compound & space group & theory & largest screened local moment along one axis from paramagnetic DMFT [Bohr magnetons] \\
\hline
BiCrTeO6 & P-31c & r2SCAN+DMFT at 600 K, paramagnetic & 2.90 \\